Computed values

r2SCAN+rVV10 gives La₃ZrBi₂Sb₃ [P6₃/mcm] a largest intraband plasma frequency of 4.79 eV and a plasma frequency anisotropy ω_p,max/ω_p,mid of 3.2.

r2SCAN+rVV10 gives CsScI₃ [P6₃/mmc] a largest intraband plasma frequency of 2.84 eV and a plasma frequency anisotropy ω_p,max/ω_p,mid of 3.5.

r2SCAN+rVV10 predicts that BaMo₂As₂ [P6̄m2] has a largest intraband plasma frequency of 2.53 eV and a plasma frequency anisotropy ω_p,max/ω_p,mid of 4.2.

r2SCAN+rVV10 gives Sc₄BI₅ [C2/m] a largest intraband plasma frequency of 2.76 eV and a plasma frequency anisotropy ω_p,max/ω_p,mid of 2.7.